Calculated properties

## La2Co2RhNi (C2/m)
PBEsol+SOC results
remark: another spin order may be lower
total magnetic moment: 1.09 μB/formula unit

## SmCrB4 (Pbam)
r²SCAN+rVV10 results
remark: 4f moments left out
total spin moment: 0.00 μB per formula unit

## Pr2ZnSi (P4/mmm)
r2SCAN results
remark: another spin order may be lower
total magnetic moment: 5.04 μB per formula unit

## Mg7In8CrF40 (P-1)
r2SCAN results
remark: the magnetic order is undecided
total magnetization: 4.00 μB per formula unit

## Sc6IrO12 (R-3)
optB88-vdW results
remark: other calculations of this phase find no net moment
net moment: 3.00 μB/formula unit

## NaSbB6O12 (P-3)
r²SCAN+rVV10 results
magnetic moment per formula unit: 0.00 μB

## BaVMnP2 (C2)
PBEsol results
remark: another spin order may be lower
total magnetic moment: 1.81 μB per formula unit

## Ba3EuH4Cl4 (I4mm)
LDA+U results
remark: another spin order may be lower
magnetic moment: 7.00 μB per formula unit

## Cd2GeSiAs4 (I-4)
r²SCAN+rVV10 results
magnetic moment: 0.00 μB per formula unit

## Ni2Cu3Al (Pm)
PBEsol results
magnetic moment: 0.45 μB per formula unit

## Li3In2 (R-3m)
r2SCAN results
total spin moment: 0.00 μB per formula unit

## FeBe2 (Fd-3m)
PBE results
net moment: 1.69 μB/formula unit

## Sr9Sb2Se6 (P-31m)
r²SCAN+rVV10 results
magnetic moment per formula unit: 0.00 μB

## PbCl2-type EuCl2
HSE03 results
total magnetization: 7.00 μB per formula unit

## Y5Rh2Pd13 (P4/mmm)
r2SCAN results
total magnetic moment per formula unit: 0.00 μB

## Fe2Co3Al (P4/nmm)
r2SCAN results
total magnetization: 10.00 μB per formula unit

## CsGa5Sb6 (P4_2/nnm)
r²SCAN+rVV10 results
magnetic moment: 0.00 μB per formula unit

## HfMn2S6 (P-3m1)
LDA results
total magnetic moment per formula unit: 5.85 μB

## Mn3FeSb4 (P2/m)
PBEsol results
remark: another spin order may be lower
magnetic moment per formula unit: 11.04 μB

## AuPO3 (C222_1)
vdW-DF3-opt2 results
magnetic moment: 0.00 μB/formula unit

## DyZr3N2 (R-3m)
r2SCAN results
remark: 4f moments left out; the magnetic order is undecided
total magnetic moment: 0.27 μB per formula unit

## Zn2BeCrN4 (I-4)
r2SCAN results
net moment: 0.00 μB/formula unit

## KYFeCl6 (P312)
WC results
remark: another spin order may be lower
magnetic moment: 4.00 μB/formula unit

## PbSc2Te4 (R-3m)
HSE06+D3 results
total spin moment: 0.00 μB/formula unit

## Ba3HfV2O9 (C2)
r²SCAN+U results
total spin moment: 0.00 μB/formula unit

## VNb2CN2 (I4mm)
PBE results
remark: another spin order may be lower
net moment per formula unit: 0.89 μB

## Mg4Ti3VN8 (R-3m)
r2SCAN results
net magnetic moment: 0.00 μB per formula unit

## FeCo3B2 (Fmm2)
PBE results
total magnetic moment per formula unit: 5.5 μB

## PdCo3B2 (Fmm2)
SOGGA results
remark: another spin order may be lower
magnetic moment per formula unit: 3.23 μB

## Zr8C5O4 (P2_1/m)
r2SCAN results
total spin moment: 0.00 μB/formula unit

## ZrRuF8 (P-1)
r²SCAN+rVV10 results
total spin moment per formula unit: 0.00 μB

## (NH4)2CuCl4·2H2O (P4_2/mnm)
r²SCAN+rVV10 results
total magnetic moment per formula unit: 1.00 μB